First-principles data

crystal, space group, case, theory, result
MAB phase AlMn₂B₂, -, "j: 1.0, double counting: fixed, kelvin: 600", PBEsol+DMFT at 600 K with J = 1 eV and a fixed double counting, magnetic-ion share of the DMFT DOS at the gap edge where that share is smaller (0 if gapless or if a wide band sets the gap) 0.00 %
Sn₂ScSbS₆, #1, -, a fit to the RPA's screening (on r2SCAN's bands), inverse screening radius 1.27 Å⁻¹
1L-MoTe₂/1L-WSSe, -, -, r2SCAN+rVV10 with HSE06 band edges, CBO (top layer − the bottom layer) -0.375 eV
RbBr(100) (Fm-3m) covered by BaS₃(001) (P-42₁m), -, -, r2SCAN+rVV10 with HSE06 band edges, VBO (film − the substrate) 0.0797 eV; CBO (film − the substrate) -2.83 eV
TlC3H2S, P-1, electrons, HSE06 + spin-orbit coupling, "Seebeck coefficient (1e+18 cm⁻³ doping, 900 K) -683 μV/K; Seebeck coefficient (1e+19 cm⁻³ doping, 900 K) -485 μV/K; Seebeck coefficient (1e+20 cm⁻³ doping, 900 K) -295 μV/K; Seebeck coefficient (1e+21 cm⁻³ doping, 900 K) -126 μV/K"
Co₃YLa₅, #12, -, DFT (r2SCAN), mean atoms-in-molecules (AIM) charge on La 0.85 e; mean atoms-in-molecules (AIM) charge on Y 1.22 e; mean atoms-in-molecules (AIM) charge on Co -1.83 e
Cu5Au6Ge, Cmmm, -, DFT (r2SCAN), V/N 15.0 A^3/atom
InKGe₂O₆, #15, -, DFT (r2SCAN), mean atoms-in-molecules (AIM) charge on K 0.85 e; mean atoms-in-molecules (AIM) charge on In 2.04 e; mean atoms-in-molecules (AIM) charge on Ge 2.49 e; mean atoms-in-molecules (AIM) charge on O -1.31 e